Calculated properties

When the CaO4Sn2 (001) surface (space group Imma, No. 74) (top layer Sn, then 2 O, from the bulk band edges) is calculated with HSE06, the surface ionization energy is 3.9 eV.
We ran PBEsol+D3(BJ) on the (100) surface of K4AgCl5 (space group I4) (14.3 Å film) and found that its surface ionization energy is 5.0 eV.
We ran r2SCAN on the (20-21) surface of LuCuS2 (space group P3m1) (ending in S over Cu, from the bulk band edges) and found that its surface ionization energy is 5.5 eV.
We ran PBEsol on the Br6MgRbSb (11-20) surface (space group P312, No. 149) (14.1 Å thick film) and found that its surface ionization energy is 6.7 eV.
When the (111) surface of BaY2O4 (space group Fd-3m) (ending in half a plane of Y over Ba, from the bulk band edges) is calculated with HSE06, the surface ionization energy is 2.7 eV.
When the Ca2LaO6Sb (001) surface (space group P2_1/c, No. 14) (top layer O, then Ca, from the bulk band edges) is calculated with r2SCAN, the surface ionization energy is 4.9 eV.
When the ordered Ba0.25Sr0.75O (010) surface (space group Cmmm, No. 65) (top layer BaSrO2, then Sr2O2, from the bulk band edges) is calculated with r2SCAN, the surface ionization energy is 3.2 eV.
We ran r2SCAN on the gamma-tantalum oxide nitride (010) surface (top layer TaON, then TaON, from the bulk band edges) and found that its surface ionization energy is 6.7 eV.